compound  space group  functional  result
Al₇AsSb₆  I-4m2  MS0  volume 29 Å³/atom
LiPb2PdO6  P21/c  HSE06  calculated band gap with spin-orbit coupling 0.00 eV